Calculated properties

## double perovskite La$_2$NiIrO$_6$
DFT (r2SCAN) results
volume of the conventional unit cell (20 atoms): 248.4 Å³

## SnCdS2 (space group P-3m1)
TM results
cell volume (Z = 1): 89.44 Å³

## Na2Nb2O3S3 (space group R3)
DFT (PBE) results
volume of the unit cell (hexagonal axes): 512.8 Å³
number of atoms in the cell: 30

## Hg$_2$Zn$_3$S$_2$Te$_3$ (space group R3m)
DFT (r2SCAN) results
unit cell volume (hexagonal axes, 30 atoms): 825.2 Å³
volume per atom: 27.51 Å³